Calculated properties

When BaPdAg2In4 intermetallic (R-3m) is calculated with r2SCAN meta-GGA, the avg. Bader vol. (Ba) is 31.1 Å^3, the avg. Bader vol. (Pd) is 20.1 Å^3, the avg. Bader vol. (Ag) is 23.4 Å^3 and the avg. Bader vol. (In) is 24.8 Å^3.

When MgCo6As4 (P-6m2) is calculated with r2SCAN meta-GGA, the avg. Bader vol. (Mg) is 5.7 Å^3, the avg. Bader vol. (Co) is 11.4 Å^3 and the avg. Bader vol. (As) is 16.9 Å^3.